Computed values

| formula | symmetry | method | result |
|---|---|---|---|
| tetragonal CsAu<sub>2</sub>As | P4/nmm, tetragonal | r2SCAN+rVV10 | unit-cell volume (8 atoms) 237.8 Å³ |
| Hf3Ag | P4/mmm | GGA-PBEsol | volume of the unit cell (Z = 1) 80.66 Å³ |
| tetragonal Ag<sub>5</sub>AuCu<sub>2</sub> | I4/mmm, tetragonal | GGA-PBEsol | volume of the unit cell (16 atoms) 247.1 Å³ |
| trigonal BaPb<sub>2</sub>S<sub>3</sub> | P-3m1, trigonal | r2SCAN+rVV10 | unit cell volume 169.8 Å³; number of atoms in the cell 6 |